| Crystal | Symmetry | System | Method | Relaxation volume of one B interstitial [Å3] | net cell magnetic moment change ΔM for one added B atom [μB] |
|---|---|---|---|---|---|
| scheelite-type YVO₄ | I4₁/a, no. 88 | Bᵢ | DFT-r2SCAN | 7.2 | 3 |